Formula; Symmetry; Theory; Cell volume V (8 atoms) [Å³]
Zr3O; P-31m; DFT-r2SCAN; 144.6